Calculated properties

* La2NaO6Rh (space group P21/c, no. 14): DFT (r2SCAN) Rh magnetic moment 0.93 μB